Simulation summary

KYSe2 [No. 166], on the lattice of KYS2 / DFT-PBEsol / m_h* (harmonic average over directions): 0.378 mₑ